Ge2 N4 Ti1 [P-3m1] / r2SCAN / volume of the conventional unit cell (7 atoms): 80.22 Å³
monoclinic gadolinium(III) oxide [C2/m] / PBE / volume of the conventional unit cell: 441.6 Å³ / number of atoms in the cell: 30